First-principles data

| Crystal | Symmetry | Method | Result |
|---|---|---|---|
| CsKCuSb | Cmcm | r2SCAN+rVV10 | electron mass (along c) 0.22 m_e; electron mass (along a) 0.56 m_e; electron mass (along b) 2.2 m_e |
| rhombohedral GaVMo3S8 | R3m | DFT (r2SCAN) | electron mass (in the ab plane) 3.7 m_e; electron mass (along c) 16 m_e |
| orthorhombic PbO (lead(II) oxide) | Fmm2 | r2SCAN+rVV10 | electron mass (along a) 0.37 m_e; electron mass (along c) 0.38 m_e; electron mass (along b) 1.1 m_e |
| monoclinic K3NpS4 | P2/c | r2SCAN+rVV10 | electron mass (along c) 2.0 m_e; electron mass (along b) 11 m_e |
| trigonal RbCrGe2Cl8 | P-3 | r2SCAN+U+rVV10 | electron mass (in the ab plane) 2.5 m_e; electron mass (along c) 36 m_e |
| hexagonal AgCuCr2O4 | P-6m2 | r2SCAN+U | electron mass (in the ab plane) 2.5 m_e; electron mass (along c) 4.9 m_e |
| trigonal WMoTe2Se2 | P-3m1 | r2SCAN+rVV10 | electron mass (in the ab plane) 0.31 m_e |
| PuMg2H7 | P41212 | DFT (r2SCAN) | electron mass (in the ab plane) 24 m_e; electron mass (along c) 4.0 m_e |
| monoclinic C7H6ClN5 | P2_1/c | r2SCAN+rVV10 | electron mass (at 6° from c) 2.5 m_e; electron mass (along b) 6.6 m_e; electron mass (at 6° from the normal to the bc plane) 7.1 m_e |
| monoclinic Na2Pb3HfS6 | C2/m | DFT (r2SCAN) | electron mass (at 13° from a) 0.42 m_e; electron mass (along b) 0.94 m_e; electron mass (at 13° from the normal to the ab plane) 1.6 m_e |
| tetragonal AcZnAsO | P4/nmm | DFT (r2SCAN) | electron mass (in the ab plane) 0.17 m_e; electron mass (along c) 1.6 m_e |
| monoclinic SrAgVO4 | P2_1/m | DFT (r2SCAN) | electron mass (along b) 1.2 m_e; electron mass (at 4° from the normal to the bc plane) 1.5 m_e; electron mass (at 4° from c) 2.2 m_e |
| C11H12O3 | C2 | r2SCAN+rVV10 | electron mass (along b) 3.2 m_e; electron mass (at 20° from the normal to the ab plane) 22 m_e; electron mass (at 8° from [10−1]) 39 m_e |
| Rb3Ce3NpS8 | R-3m | r2SCAN+rVV10 | electron mass (in the ab plane) 5.3 m_e |
| hexagonal LuZn3P3 | P6_3/mmc | DFT (r2SCAN) | electron mass (in the ab plane) 0.28 m_e; electron mass (along c) 29 m_e |
| triclinic YbSi2O2N2 | P1 | DFT (r2SCAN) | electron mass (at 17° from [110]) 0.59 m_e; electron mass (at 12° from [1−10]) 0.61 m_e; electron mass (at 15° from the normal to the ab plane) 0.63 m_e |
| Mg4SnS6 | Cc | DFT (r2SCAN) | electron mass (at 15° from the normal to the ab plane) 0.28 m_e; electron mass (along b) 0.62 m_e; electron mass (at 15° from a) 0.68 m_e |
| CaEuNBr | R3m | DFT (r2SCAN) | electron mass (in the ab plane) 0.65 m_e; electron mass (along c) 1.2 m_e |
| monoclinic Li2Cu2US4 | C2/m | DFT (r2SCAN) | electron mass (along b) 3.5 m_e; electron mass (at 9° from c) 19 m_e |
| triclinic Li4CrW2SbO12 | P1 | r2SCAN+U | electron mass (at 17° from the normal to the bc plane) 0.73 m_e; electron mass (at 7° from b) 0.82 m_e; electron mass (at 15° from c) 1.0 m_e |
| orthorhombic CsCuZrSe3 | Cmcm | r2SCAN+rVV10 | electron mass (along a) 0.25 m_e; electron mass (along b) 6.7 m_e; electron mass (along c) 9.5 m_e |
| triclinic In6Sn8S19 | P1 | DFT (r2SCAN) | electron mass (along a) 0.37 m_e; electron mass (at 12° from c) 1.3 m_e; electron mass (at 10° from the normal to the ac plane) 3.1 m_e |
| monoclinic CdSnAsP | Cc | r2SCAN+rVV10 | electron mass (at 4° from the normal to the ab plane) 0.042 m_e; electron mass (at 4° from a) 0.051 m_e; electron mass (along b) 0.052 m_e |
| orthorhombic RuBr3 (ruthenium(III) bromide) | Pmmn | r2SCAN+rVV10 | electron mass (along a) 0.71 m_e; electron mass (along c) 2.4 m_e; electron mass (along b) 11 m_e |
| monoclinic C12H8N2O7S | Cc | r2SCAN+rVV10 | electron mass (along b) 6.1 m_e; electron mass (along a) 7.3 m_e |
| Zn2InPN4 | Pmn21 | DFT (r2SCAN) | electron mass (along a) 0.24 m_e; electron mass (along c) 0.28 m_e; electron mass (along b) 0.31 m_e |
| trigonal CsLiTeBr6 | P312 | r2SCAN+rVV10 | electron mass (in the ab plane) 3.4 m_e; electron mass (along c) 2.6 m_e |
| monoclinic La5As2O10Cl | C2/m | DFT (r2SCAN) | electron mass (at 11° from the normal to the ab plane) 0.93 m_e; electron mass (along b) 1.2 m_e; electron mass (at 11° from a) 1.3 m_e |
| CsB5O6(OH)4·2H2O | C2/c | r2SCAN+rVV10 | electron mass (along b) 0.54 m_e; electron mass (along a) 0.55 m_e; electron mass (normal to the ab plane) 0.63 m_e |
| SmZnPO | R-3m | DFT (r2SCAN) | electron mass (in the ab plane) 0.68 m_e; electron mass (along c) 1.6 m_e |
| Yb6NpO12 | R-3 | DFT (r2SCAN) | electron mass (in the ab plane) 34 m_e; electron mass (along c) 14 m_e |
| orthorhombic Ag2GeO4 | Fddd | DFT (r2SCAN) | electron mass (along c) 0.57 m_e; electron mass (along a) 0.81 m_e; electron mass (along b) 28 m_e |